First-principles data

crystal, symmetry, case, theory, remark, result
monoclinic C4H8N10O4, P21/c, -, r2SCAN+rVV10, -, bulk modulus 24 GPa
rhombohedral Pd3Se4, R-3m, -, r2SCAN+rVV10, -, interband ε2 (0.5 eV) 49; interband ε2 (0.75 eV) 52; interband ε2 (1 eV) 53; interband ε2 (1.25 eV) 55; interband ε2 (1.5 eV) 37; interband ε2 (2 eV) 20
cubic Co2ZnSi(331), Fm-3m, -, DFT-r2SCAN, -, work function 4.56 eV
Cs(NH3)NH2, Pnma, Ba on Cs's site, DFT-HSE06, further charges may be stable, transition level above valence band (+1/0) 3.81 eV; transition level below conduction band (+1/0) 0.12 eV
monoclinic hafnium dioxide, -, Al_Hf–Si_Hf center, DFT-HSE06, the host may rearrange around Al_Hf–Si_Hf(+1), transition level above valence band (+1/0) 0.59 eV; transition level below conduction band (+1/0) 5.10 eV
monoclinic LiYW2O8 (lithium yttrium double tungstate), P2/c, holes, HSE06 with spin–orbit coupling, -, Seebeck coefficient at 300 K (doping 1e+18 per cm³) 662 μV/K; Seebeck coefficient at 300 K (doping 1e+19 per cm³) 464 μV/K; Seebeck coefficient at 300 K (doping 1e+20 per cm³) 270 μV/K; Seebeck coefficient at 300 K (doping 1e+21 per cm³) 110 μV/K
orthorhombic SrZr4N6, Cmcm, at a temperature of 600 K, DFT-r2SCAN, -, cubic forces at classical thermal displacements percent of harmonic 18; four phonon percent of heat carrying phonons scattering 13; tunnelling percent of conductivity 13
orthorhombic SrRhH5, Pbcm, -, r2SCAN shifted to the HSE06 gap, -, refractive index at long wavelengths 2.29; electronic permittivity 5.24; refractive index at 589 nm 2.43; birefringence at long wavelengths 0.033; birefringence at 589 nm 0.064; onset of direct absorption at 1 per μm 3.04 eV
SnWO4, Pnna, -, DFT-r2SCAN, -, bulk over shear modulus 1.88; longitudinal sound speed 4.37 km/s; transverse sound speed 2.44 km/s; mean sound speed 2.71 km/s; Debye temperature 337 K; minimum lattice thermal conductivity 0.89 W/(m K)
Pm-3m NbIr3(100) on C2/m Hf2Te(001), -, -, r2SCAN+rVV10, -, work of separation 2.92 J/m²; shortest distance across 2.55 Å; contact potential 1.61 eV
orthorhombic Cs2KGeBr5, Cmc21, -, r2SCAN+rVV10, -, quadrupole coupling size (Ge) 27.7 MHz; highest NQR line (Ge) 4.57 MHz
monoclinic CaPt3Ge2, C2/m, -, DFT-r2SCAN, -, states at the Fermi level per eV per atom of its element (Ca 3d) 0.21; states at the Fermi level per eV per atom of its element (Pt 5d) 0.29; states at the Fermi level per eV per atom of its element (Ge 4s) 0.037; states at the Fermi level per eV per atom of its element (Ge 4p) 0.33
C20H20F6O4PS12, P-1, -, r2SCAN+rVV10, -, colour CIELAB (L*) 39; colour CIELAB (a*) 0.00; colour CIELAB (b*) -7; colour CIELAB (C*) 7
Mn5Co6Ga, Cmmm, -, DFT-r2SCAN, -, mean Bader charge (Mn) 0.49 e; mean Bader charge (Co) -0.44 e; mean Bader charge (Ga) 0.21 e
orthorhombic AuTe2Cl, Cmcm, -, r2SCAN+rVV10, -, mean Bader charge (Au) -0.16 e; mean Bader charge (Te) 0.40 e; mean Bader charge (Cl) -0.65 e
LaAc4N5, I4, -, DFT-r2SCAN, -, hole mass (in the ab plane) 0.59 m_e; hole mass (along c) 1.2 m_e
monoclinic K2Cu(SeO3)2, C2/m, -, r2SCAN+U, -, "electrons per atom (filled shells, O 2p) 5.0; band centre from the valence band top (filled shells, O 2p) -2.43 eV"
skutterudite LaRu4As12, -, "Pt_Ru, 1 of 8 replaced", DFT-r2SCAN, -, density of states within about 0.4 eV of the Fermi level 0.123 states/eV per atom
monoclinic RbAuCl4 (rubidium tetrachloroaurate(III)), C2/c, -, r2SCAN+rVV10, -, vibrational free energy (50 K) 26 meV/atom; vibrational free energy (100 K) 19 meV/atom; vibrational free energy (200 K) -7 meV/atom; vibrational free energy (298 K) -44 meV/atom; vibrational free energy (600 K) -201 meV/atom; vibrational free energy (1000 K) -469 meV/atom
cubic K4CuMg3F12, Im-3m, -, DFT-HSE06, -, sizes of the largest moments within atomic spheres (Cu) 0.85 μB
monoclinic Ba2CaAs2, P21/c, -, r2SCAN+rVV10, -, nearest neighbours (Ca–As) 2.84 Å; nearest neighbours (Ba–As) 3.25 Å
hexagonal Ba2Mg12Si7, P-6, -, DFT-r2SCAN, -, theoretical least direct gap 0.12 eV
rhombohedral La2TeH4, R-3m, -, DFT-r2SCAN, -, formation energy -1.03 eV/atom
tetragonal NiPt2Zn, P4/mmm, -, DFT-r2SCAN, -, formation energy -0.36 eV/atom
tetragonal TiAuAl, I4mm, -, DFT-r2SCAN, -, shear modulus 62 GPa; Young's modulus 163 GPa
Ba4Mg, I4/mmm, -, DFT-r2SCAN, -, formation energy -0.03 eV/atom
beta-magnesium molybdate, -, "Sb_Mo (site 2 of 2), 1 of 4 replaced", DFT-r2SCAN, -, lattice constant a 10.20 Å; lattice constant b 9.344 Å; lattice constant c 7.094 Å; mean distance from the doped site to its 4 nearest neighbours 1.872 Å; change in volume per atom 0.471 %
trigonal VW3S3Se5, P3m1, -, r2SCAN+D3(BJ), -, density 7.795 g/cm³; mean distance to the nearest neighbour 2.469 Å; lattice constant a 3.256 Å; lattice constant c 25.36 Å; mean distance from the V site to its 6 nearest neighbours 2.378 Å
monoclinic Sc2(CN2)3 (scandium carbodiimide), C2/m, -, DFT-r2SCAN, -, static dielectric constant 14.6
NiRuRh2, P4/mmm, -, DFT-r2SCAN, -, log moment slope with log volume 2.42; hydrostatic bulk modulus 266 GPa
triclinic Sr3Cr2O8, P-1, -, r2SCAN+U, -, electron mass (at 10° from [01−1]) 3.3 m_e; electron mass (at 10° from a) 11 m_e
hexagonal ordered Cu3Sn0.5Ge0.5, P-6m2, -, DFT-r2SCAN, -, field gradient Vzz (Ge) -1.39 ×10²¹ V/m²; field gradient's asymmetry (Ge) 0.00; quadrupole coupling size (Ge) 6.60 MHz; highest NQR line (Ge) 1.10 MHz